Calculated properties

YMg6Ag6 in Immm was studied in r²SCAN, where its ρλ along the worst axis equals 15.9 ×10⁻¹⁶ Ω m².